Calculated properties

SrCu3Au2 in P6/mmm | r²SCAN | plasma energy: 5.97 eV | √⟨v_F²⟩: 8.34 ×10⁵ m/s | electrical resistivity times electron MFP: 12.6 ×10⁻¹⁶ Ω m² | lowest free-carrier plasma energy: 4.93 eV | maximum plasma frequency: 7.64 eV | figure of merit ρλ along the optimal transport axis: 8.15 ×10⁻¹⁶ Ω m²
C12H8Cl2N2O2Os in Pc, 189Os Mössbauer spectroscopy | r2SCAN+rVV10 | Os isomer shift relative to a ¹⁸⁹Ir source: 0.23 mm/s